DFT results

LaZrSbO6 in #149, (11-22) surface plane
functional: G0W0@r²SCAN, with the vacuum from r²SCAN
remark: about 0.5 eV more on a face of like energy
electron affinity χ of the lowest-energy surface from G_0W_0: 2.38 eV
G0W0 ionization potential of the most stable surface: 8.12 eV